Computed values

tetragonal Al4 Co5 (space group I4/mmm, #139) was studied in optB88-vdW, where its magnetic moment per formula unit equals 4.80 μB.

orthorhombic F5 Rb2 Ti1 (space group Immm, #71) was studied in HSEsol (remark: other calculations of this phase find no net moment), where its magnetic moment per formula unit equals 1.00 μB.

orthorhombic Ac2 As1 H1 O2 (space group Imm2, #44) was studied in DFT-r2SCAN, where its magnetic moment per formula unit equals 0.00 μB.

hexagonal H1 Se16 W8 (space group P-6m2, #187) was studied in DFT-r2SCAN, where its magnetic moment per formula unit equals 0.00 μB.

Within DFT-r2SCAN, tetragonal Au8 Ca1 Pd4 (space group I4/mmm, #139) is found to have a magnetic moment per formula unit of 0.00 μB.

Ir7Co (space group I4/mmm) was studied in DFT-r2SCAN, where its magnetic moment per formula unit equals 0.00 μB.

NaSbBr2F2 (space group P-1) was studied in DFT-r2SCAN, where its magnetic moment per formula unit equals 0.00 μB.

Within r²SCAN+D4, rhombohedral Cu2 H1 O3 S1 Se1 Y2 (space group R-3m, #166) is found to have a magnetic moment per formula unit of 0.00 μB.

Within DFT-PBEsol, cubic Lu1 Mn1 Rh2 (space group Fm-3m, #225) is found to have a magnetic moment per formula unit of 4.33 μB.

hexagonal Cd3 Gd1 (space group P6_3/mmc, #194) was studied in DFT-r2SCAN, where its magnetic moment per formula unit equals 0.00 μB.

Within DFT-HSE06, quadruple perovskite YMn3Al4O12 (remark: not the ground state) is found to have a magnetic moment per formula unit of 12.0 μB.

trigonal Pb1 Sn1 Te3 Tl1 (space group P3m1, #156) was studied in r²SCAN+rVV10, where its magnetic moment per formula unit equals 0.00 μB.

Within r²SCAN+U, RbCrV2O7 (space group P2/c) (remark: the magnetic order is undecided) is found to have a magnetic moment per formula unit of 3.00 μB.

Within LDA+U, CoCl2 (space group P-3m1) (remark: other calculations of this phase find no net moment) is found to have a magnetic moment per formula unit of 3.0 μB.

Within DFT-r2SCAN, tetragonal In5 La1 Mn1 (space group P4/mmm, #123) is found to have a magnetic moment per formula unit of 0.00 μB.

Within vdW-DF2, T′-Nd2CuO4 (space group I4/mmm) (remark: 4f moments left out) is found to have a magnetic moment per formula unit of 0.11 μB.